First-principles data

| compound | space group | theory | result |
|---|---|---|---|
| Al4TaV3B2O16 | P2/m | hybrid DFT (HSE06) | unit cell volume (26 atoms) 240.0 Å³; volume per atom 9.230 Å³ |
| FePdNi3 | Cmcm | PET-OMat-S (machine-learned potential) | volume of the unit cell 239.0 Å³; number of atoms in the cell 20 |